Simulation summary

With r2SCAN+rVV10, we obtain for monoclinic Tl$_{2}$USnTe$_{4}$ (P2/m, monoclinic) a volume of the unit cell of 279.0 Å³ and a number of atoms in the cell of 8.
Calculations on body-centered cubic V with MACE-MPA-0 (machine-learned potential) yield a volume of the unit cell (2 atoms) of 26.45 Å³.
With PET-OMAD-S (machine-learned potential), we obtain for alpha-ZrSi a volume of the unit cell (8 atoms) of 138.3 Å³ and a volume per atom of 17.29 Å³.
Calculations on orthorhombic SnSiGe$_{2}$O$_{8}$ (Pmmm, orthorhombic) with DFT (PBE) yield a volume of the unit cell (12 atoms) of 122.2 Å³.